First-principles data

Within PBEsol, HgSe$_{3}$TeZn$_{3}$ (Cm) is found to have a volume of the unit cell of 404.7 Å³, a number of formula units Z of 2 and a volume per atom of 25.29 Å³.
Within r2SCAN, Al$_{3}$Ca$_{2}$FeSc$_{2}$ (P4/mmm) is found to have a conventional cell volume of 173.8 Å³ and a number of formula units Z of 1.
MgPd$_{4}$TiZn$_{2}$ (P4/mmm) was studied in r2SCAN, where its conventional cell volume (Z = 1) equals 117.5 Å³.
RbLu(SO4)2 (P-3m1) was studied in r2SCAN, where its unit cell volume equals 201.8 Å³ and its number of formula units Z equals 1.
Rb3CdBr5 (I4/mcm) was studied in r²SCAN+rVV10, where its cell volume V (Z = 4) equals 1261 Å³.
Within PET-OMAD-S (machine-learned potential), AgAsS (Pnma) is found to have a conventional cell volume (Z = 4) of 273.5 Å³.
ordered Hf$_{0.25}$Zr$_{0.75}$Fe$_{2}$ (R3m) was studied in r2SCAN, where its cell volume (hexagonal axes, 36 atoms) equals 532.8 Å³ and its volume per atom equals 14.80 Å³.
Within PBEsol, AsBi$_{2}$In$_{5}$P$_{2}$ (R3m) is found to have a unit cell volume (hexagonal axes) of 918.0 Å³, a number of atoms in the cell of 30 and a volume per atom of 30.60 Å³.
Hf$_{3}$Se$_{4}$Te$_{2}$ (P31m) was studied in r²SCAN+rVV10, where its cell volume equals 246.2 Å³ and its number of formula units Z equals 1.
Within MACE-MPA-0+D3(BJ) (machine-learned potential), Mg5Zn3S8 (R3m) is found to have a unit cell volume (hexagonal axes, 48 atoms) of 794.5 Å³ and a volume per atom of 16.55 Å³.
MgO$_{6}$Sn$_{5}$ (P4mm) was studied in PBE+D3(BJ), where its cell volume V equals 208.0 Å³ and its number of formula units Z equals 1.
Within r²SCAN+D3(BJ), Br$_{3}$FH$_{2}$I$_{3}$Sc$_{3}$ (Cm) is found to have a conventional cell volume of 530.8 Å³, a number of atoms in the cell of 24 and a volume per atom of 22.12 Å³.
Within PBEsol, Ge$_{2}$Pb$_{3}$Si$_{3}$ (Pmm2) is found to have a volume of the conventional unit cell (8 atoms) of 219.9 Å³.
AuCdCsTe$_{2}$ (Cmme) was studied in LDA, where its conventional cell volume equals 671.0 Å³ and its number of atoms in the cell equals 20.
gamma-pentaniobium trisilicide was studied in PET-OMAD-S (machine-learned potential), where its cell volume equals 255.9 Å³ and its number of formula units Z equals 2.
AlNb$_{4}$Ni$_{8}$Zn$_{3}$ (Pm-3m) was studied in r2SCAN, where its cell volume equals 207.5 Å³, its number of formula units Z equals 1 and its volume per atom equals 12.97 Å³.
Within r2SCAN, AuClI (C2/c) is found to have a unit cell volume of 855.8 Å³ and a number of atoms in the cell of 24.
Within r2SCAN, PSrTl (P6$_{3}$/mmc) is found to have a unit-cell volume (Z = 2) of 166.7 Å³ and a volume per atom of 27.78 Å³.
infinite-layer CuO$_{2}$Sr (P4/mmm) was studied in HSE06, where its cell volume V equals 52.77 Å³ and its number of atoms in the cell equals 4.
Within r2SCAN, Cu7O8 (P2/m) is found to have a volume of the conventional unit cell (Z = 1) of 176.8 Å³.
AuWZr$_{2}$ (Fm-3m) was studied in EAM (force field), where its unit cell volume equals 330.3 Å³ and its number of atoms in the cell equals 16.
Within PBEsol, In$_{5}$PdSc (P4/mmm) is found to have a unit-cell volume of 152.7 Å³ and a number of atoms in the cell of 7.
ScTiIr2 (P4/mmm) was studied in r2SCAN, where its cell volume V equals 63.51 Å³ and its number of atoms in the cell equals 4.
Within RPBE, magnesium monoxide is found to have a cell volume of 79.44 Å³ and a number of formula units Z of 4.